Crystal & Space group & Functional & Result \\
\hline
triclinic Zr$_4$V$_3$O$_9$(PO$_4$)$_3$(P$_2$O$_7$) & No. 2 & r2SCAN & unit cell volume (80 atoms) 1212 Å³ \\
tetragonal CaPd$_2$Si$_2$ & No. 139 & PBE & cell volume (10 atoms) 177.0 Å³ \\